PET-OMAD-S (machine-learned potential) predicts that ZrVMo$_2$N$_4$ (No. 10) (P2/m atomic arrangement with 67% mixed pairs) has an energy per atom referenced to the P2/m-ordered phase with 44% unlike pairs of -9.043 meV atom⁻¹.